r2SCAN+rVV10 run on PtIrSe₄ [P2/m, monoclinic] finished: DOS at the Fermi level = 0.25 per eV per atom
r²SCAN run on CrV₃P₄ [Pm, monoclinic], (001)-plane biaxial strain: +2%, cell clamped out of plane finished: electronic density of states near the Fermi level (within about 0.2 eV) = 0.536 states/eV per atom, ⟨σ_∥⟩ (tension positive) = 6.270 GPa
r2SCAN with HSE06 band edges run on Ti₂Ir₂BiAs [Pm, monoclinic], N at the As position (N_{As}), under growth conditions most conducive to the defect, on the 1a site at (0.99, 0, 0.51) (remark: further charges may be stable) finished: midgap formation energy = 5.88 eV
r²SCAN run on SrZnAsF [P4/nmm, tetragonal] finished: V_zz(F) = 0.58 ×10²¹ V/m², electric field gradient asymmetry η at the fluorine nucleus = 0.00